DFT results

According to r2SCAN meta-GGA, NiPdAg [P4/nmm] (remark: metallic, and in good metals electrons carry most of the heat) has a bulk modulus divided by modulus of rigidity of 3.21, a longitudinal wave speed cL of 4.49 km/s, a transverse sound velocity of 2.11 km/s, an average sound velocity of 2.37 km/s, a Debye temperature TD of 291 K and a minimum lattice contribution to the thermal conductivity of 0.82 W/m·K.

At the r2SCAN meta-GGA level, pyrochlore Eu2Pt2O7 shows a bulk modulus divided by modulus of rigidity of 2.19, a longitudinal wave speed cL of 5.66 km/s, a transverse sound velocity of 3.02 km/s, an average sound velocity of 3.37 km/s, a Debye temperature TD of 433 K and a minimum lattice contribution to the thermal conductivity of 1.2 W/m·K.

At the r2SCAN+rVV10 level, Na3AsSe3 [P213] shows a bulk modulus divided by modulus of rigidity of 1.84, a longitudinal wave speed cL of 3.29 km/s, a transverse sound velocity of 1.85 km/s, an average sound velocity of 2.06 km/s, a Debye temperature TD of 211 K and a minimum lattice contribution to the thermal conductivity of 0.46 W/m·K.

At the r2SCAN+rVV10 level, ZrS3 [P21/m] shows a bulk modulus divided by modulus of rigidity of 1.64, a longitudinal wave speed cL of 4.57 km/s, a transverse sound velocity of 2.65 km/s, an average sound velocity of 2.94 km/s, a Debye temperature TD of 317 K and a minimum lattice contribution to the thermal conductivity of 0.72 W/m·K.

According to r2SCAN+rVV10, RbBaTaS4 [Pnma] has a bulk modulus divided by modulus of rigidity of 2.58, a longitudinal wave speed cL of 3.24 km/s, a transverse sound velocity of 1.64 km/s, an average sound velocity of 1.83 km/s, a Debye temperature TD of 177 K and a minimum lattice contribution to the thermal conductivity of 0.38 W/m·K.

At the r2SCAN meta-GGA level, LaCo2B2N [I4/mmm] (remark: metallic, and in good metals electrons carry most of the heat) shows a bulk modulus divided by modulus of rigidity of 2.28, a longitudinal wave speed cL of 6.66 km/s, a transverse sound velocity of 3.50 km/s, an average sound velocity of 3.92 km/s, a Debye temperature TD of 524 K and a minimum lattice contribution to the thermal conductivity of 1.5 W/m·K.

At the r2SCAN meta-GGA level, Sr2Pd6Si [R-3m] (remark: metallic, and in good metals electrons carry most of the heat) shows a bulk modulus divided by modulus of rigidity of 3.45, a longitudinal wave speed cL of 4.21 km/s, a transverse sound velocity of 1.92 km/s, an average sound velocity of 2.17 km/s, a Debye temperature TD of 244 K and a minimum lattice contribution to the thermal conductivity of 0.64 W/m·K.

At the r2SCAN meta-GGA level, ZrAl8C7 [R-3m] shows a bulk modulus divided by modulus of rigidity of 1.36, a longitudinal wave speed cL of 10.1 km/s, a transverse sound velocity of 6.15 km/s, an average sound velocity of 6.79 km/s, a Debye temperature TD of 892 K and a minimum lattice contribution to the thermal conductivity of 2.4 W/m·K.

According to r2SCAN meta-GGA, RbBe2P3O10 [C2/c] has a bulk modulus divided by modulus of rigidity of 1.56, a longitudinal wave speed cL of 5.37 km/s, a transverse sound velocity of 3.16 km/s, an average sound velocity of 3.50 km/s, a Debye temperature TD of 440 K and a minimum lattice contribution to the thermal conductivity of 1.2 W/m·K.

At the r2SCAN+rVV10 level, BiAs2S4 [P1] shows a bulk modulus divided by modulus of rigidity of 1.99, a longitudinal wave speed cL of 2.92 km/s, a transverse sound velocity of 1.60 km/s, an average sound velocity of 1.78 km/s, a Debye temperature TD of 182 K and a minimum lattice contribution to the thermal conductivity of 0.40 W/m·K.

According to r2SCAN+rVV10, C31H32BrN3O3 [P1] has a bulk modulus divided by modulus of rigidity of 4.03, a longitudinal wave speed cL of 3.26 km/s, a transverse sound velocity of 1.41 km/s, an average sound velocity of 1.59 km/s, a Debye temperature TD of 225 K and a minimum lattice contribution to the thermal conductivity of 0.77 W/m·K.

According to r2SCAN+rVV10, Sr2CdAs2 [Cmc21] has a bulk modulus divided by modulus of rigidity of 1.63, a longitudinal wave speed cL of 4.00 km/s, a transverse sound velocity of 2.33 km/s, an average sound velocity of 2.58 km/s, a Debye temperature TD of 252 K and a minimum lattice contribution to the thermal conductivity of 0.52 W/m·K.

According to r2SCAN meta-GGA, WPdPt2 [P4/mmm] (remark: metallic, and in good metals electrons carry most of the heat) has a bulk modulus divided by modulus of rigidity of 2.58, a longitudinal wave speed cL of 4.53 km/s, a transverse sound velocity of 2.29 km/s, an average sound velocity of 2.56 km/s, a Debye temperature TD of 308 K and a minimum lattice contribution to the thermal conductivity of 0.82 W/m·K.

According to r2SCAN+rVV10, C11H9ClN2 [P-1] has a bulk modulus divided by modulus of rigidity of 2.12, a longitudinal wave speed cL of 3.66 km/s, a transverse sound velocity of 1.97 km/s, an average sound velocity of 2.20 km/s, a Debye temperature TD of 306 K and a minimum lattice contribution to the thermal conductivity of 0.92 W/m·K.

At the r2SCAN meta-GGA level, CaTiO3 (calcium titanate) [R-3] shows a bulk modulus divided by modulus of rigidity of 2.28, a longitudinal wave speed cL of 7.99 km/s, a transverse sound velocity of 4.20 km/s, an average sound velocity of 4.70 km/s, a Debye temperature TD of 610 K and a minimum lattice contribution to the thermal conductivity of 1.7 W/m·K. Experiment gives CaTiO3 (Pnma) a Debye temperature of 750 K (calorimetric, from low-temperature heat capacity). Experiment gives CaTiO3 (perovskite, Pnma) a longitudinal speed of sound of 8.84 km/s (isotropic aggregate) and a transverse speed of sound of 5.07 km/s (isotropic aggregate value).

At the r2SCAN+rVV10 level, Sr2IrSi [R3m] (remark: metallic, and in good metals electrons carry most of the heat) shows a bulk modulus divided by modulus of rigidity of 3.32, a longitudinal wave speed cL of 3.09 km/s, a transverse sound velocity of 1.43 km/s, an average sound velocity of 1.62 km/s, a Debye temperature TD of 153 K and a minimum lattice contribution to the thermal conductivity of 0.34 W/m·K.